Simulation summary

r2SCAN+rVV10 predicts that Y<sub>6</sub>AlSb<sub>2</sub> in P-62m has a fractional change in magnetic moment per fractional change in volume of 0.27 and a bulk modulus −V(∂P/∂V) of 62.7 GPa.